Crystal & Space group & Theory & Result \\
\hline
RbAl$_{6}$O$_{2}$N$_{5}$ & P$\bar{4}$m2 & r²SCAN+rVV10 & calculated band gap 4.1 eV \\
BaCaB$_{4}$C$_{4}$ & P4/nbm & DFT (r2SCAN) & volume 12 Å³/atom \\